crystal & space group & case & theory & result \\
\hline
La2MgZnN & P4/mmm & at 3 GPa & SevenNet-l3i5 (machine-learned potential) & lowest optical phonon at the zone centre (negative if imaginary) 14.03 cm⁻¹ \\
BaPdGeSi₂ & I4mm & - & PBEsol & lowest optical phonon at the zone centre (negative if imaginary) 111.7 cm⁻¹ \\
ordered In₀.₅Al₀.₅P₀.₅As₀.₅ & Pmm2 & +2% biaxial strain in the (001) plane & PBEsol & lowest optical phonon at the zone centre (negative if imaginary) 80.05 cm⁻¹; mean lattice thermal conductivity at 300 K 24.64 W/(m K); mean lattice thermal conductivity at 300 K with a single isotope of each element 24.70 W/(m K) \\
HgBe3S2Se2 & Pmm2 & +0.8% biaxial strain in the (001) plane & PBEsol & lowest optical phonon at the zone centre (negative if imaginary) 34.42 cm⁻¹; mean electronic relative permittivity 6.990; long-wavelength refractive index (mean over directions) 2.644 \\
tribarium diantimonide & P3̄m1 & - & PET-OMat-S (machine-learned potential) & lowest optical phonon at the zone centre (negative if imaginary) 56.68 cm⁻¹; mean lattice thermal conductivity at 300 K 0.718 W/(m K); lattice thermal conductivity across the c axis at 300 K 0.726 W/(m K); lattice thermal conductivity along the c axis at 300 K 0.703 W/(m K); mean lattice thermal conductivity at 300 K with a single isotope of each element 0.719 W/(m K) \\
barium thiosilicate & Ama2 & - & PBEsol & lowest optical phonon at the zone centre (negative if imaginary) 37.65 cm⁻¹; mean electronic relative permittivity 4.893; long-wavelength refractive index (mean over directions) 2.212 \\
B₃N₂P & I4̄m2 & - & PBEsol & lowest optical phonon at the zone centre (negative if imaginary) 348.6 cm⁻¹; mean electronic relative permittivity 8.071; mean lattice thermal conductivity at 300 K 196.3 W/(m K); lattice thermal conductivity across the c axis at 300 K 223.3 W/(m K); mean lattice thermal conductivity at 300 K with a single isotope of each element 215.9 W/(m K); long-wavelength refractive index (mean over directions) 2.841 \\
L10 VIr & P4/mmm & +0.5% biaxial strain in the (100) plane & r2SCAN & lowest optical phonon at the zone centre (negative if imaginary) 171.4 cm⁻¹ \\